Computed values

formula, symmetry, functional, remark, magnetic moment [μB/formula unit]
Li8AsCl5, P-6m2, r²SCAN+rVV10, -, 0.00
FeIr2, C2/m, r2SCAN, not the ground state, 3.33
PdLa2BaO5, P4/mbm, r2SCAN, -, 0.00
Ag3BrF3, C2/m, r2SCAN, -, 0.62
Fe2Ni5Mn, I4/mmm, r2SCAN, another spin order may be lower, 12.38
Pt2Co5V, Pmmm, r2SCAN, -, 9.54
Mn2IrBr8, C2/m, r²SCAN+U+rVV10, -, 9.00
9R-barium ruthenate, -, vdW-DF-cx, -, 0.00
lithium barium fluoride, P63/mmc, r2SCAN, -, 0.00
PtFe7, Cmmm, PW91, another spin order may be lower, 17.02
Mg3Zn3Te3Se2S, P3m1, HSE06, -, 0.00
germanium disulfide, I-42d, r2SCAN, -, 0.00
AgGeO3, Pmma, r²SCAN+rVV10, -, 0.00
NaEu4S5, I4/m, r²SCAN+rVV10, -, 27.0
ScCuTe2, P3m1, r2SCAN, -, 0.00
Ti4WCu3, P4/mmm, MS1, another spin order may be lower, 2.43
PbSi3Te4, R3m, r²SCAN+rVV10, -, 0.00
MgYCsF6, Imma, r2SCAN, -, 0.00
PbCo2V, Fm-3m, WC, another spin order may be lower, 2.90
zinc-blende cobalt(II) oxide, F-43m, r2SCAN, -, 0.00
Mg2Zr7C3N6, P-31m, PBEsol, -, 0.00
VAu2Sb, P-1, r²SCAN+rVV10, -, 0.00
CrPdCsF6, I-4m2, PBE, -, 0.00
Sr2MnTaO6, Fm-3m, WC, another spin order may be lower, 3.96
MnAgNaI4, I-4, r²SCAN+rVV10, -, 0.00
Pb3La5Br, P63/mcm, PBE, -, 1.55
Pt4Mn4Ba3, Cmcm, PBE, -, 0.00
Cr2PdAu6, C2/m, r2SCAN, -, 0.00
Co3FeGe, Cmcm, r2SCAN, -, 7.56
Li2CoMn3O8, R-3m, HSE06, -, 8.00
Y4HfIr5, P4/mmm, r2SCAN, -, 0.00
KLiCl2O8, P-3, HSE06, -, 0.00